Calculated properties

r²SCAN predicts that perovskite lanthanum indate has a main Raman peak position of 383 cm⁻¹, a Raman peak area percent (strongest line) of 14, an absolute Raman scattering efficiency of the strongest line of 53 ×10⁻⁹ per cm per sr, a Raman scattering efficiency dS/dΩ summed over all modes of 380 ×10⁻⁹ per cm per sr and an average electronic dielectric constant of 4.48.